Computed values

Crystal; Space group; Functional; Remark; Result
ScMn2Si2; Pbcm; r2SCAN meta-GGA; -; magnetic moment 0.00 μB per formula unit
Fe4Ni15As; P4/mmm; r2SCAN meta-GGA; -; magnetic moment 22.64 μB/formula unit
K2NiF4-type Sr2RuO4; -; BEEF-vdW; in its own antiferromagnetic order; magnetic moment 0.00 μB per formula unit
NiGe3S4; Pmmm; MS2; another spin order may be lower; net magnetic moment 1.74 μB/formula unit
CaTaN2; P6_3/mmc; GGA-PBEsol; -; net magnetic moment 0.00 μB per formula unit
KTlTaBr6; P-31c; r2SCAN+rVV10; -; magnetic moment per formula unit 1.00 μB
Hf4O5N2; Cm; HSE06 hybrid DFT; -; magnetic moment per formula unit 0.00 μB
1T-NiTe2; P-3m1; r2SCAN meta-GGA; -; total magnetic moment 0.00 μB per formula unit
Ba2CuIn3; Cm; r2SCAN meta-GGA; -; magnetic moment 0.38 μB/formula unit
CdGaBiSe; P-6m2; r2SCAN+D4; -; magnetic moment 0.00 μB/formula unit
Cs2VI3F; Immm; AM05; another spin order may be lower; net moment 3.00 μB per formula unit
BaPaMoO6; P-31c; r2SCAN meta-GGA; -; net magnetic moment 1.00 μB/formula unit
NaY2InS4; P2/m; HSEsol; -; net moment per formula unit 0.00 μB
AgAu(CN)4; P2/c; r2SCAN meta-GGA; -; net magnetic moment 0.00 μB per formula unit
Zr2TiO6; P-62m; r2SCAN meta-GGA; -; magnetic moment 0.00 μB per formula unit
FeRu4CoAl6; Amm2; r2SCAN meta-GGA; not the ground state; magnetic moment 2.81 μB/formula unit
Sr2Mn4GeP3; P4/mmm; r2SCAN meta-GGA; -; net moment 0.00 μB/formula unit
Ba2CaRuSe6; I4/m; GGA-PBEsol; -; magnetic moment 0.16 μB per formula unit
Y4Co2Pd; Cm; r2SCAN meta-GGA; -; net magnetic moment 0.00 μB/formula unit
Fe7Ni2; P-3m1; HISS; doubtful: the cells may be in different spin or electronic states, so their differences needn't come from the stated change; net magnetic moment 22.81 μB per formula unit
PdPt5Fe2; I4/mmm; BLYP; not the ground state; net moment 8.44 μB per formula unit
Mg7SiN6; Ibam; HSE06 hybrid DFT; -; magnetic moment per formula unit 0.00 μB
Ag2PdCl6; P-31m; r2SCAN+rVV10; -; total magnetic moment per formula unit 0.00 μB
SrCoNO2; P4/mmm; SCAN; -; magnetic moment 0.33 μB/formula unit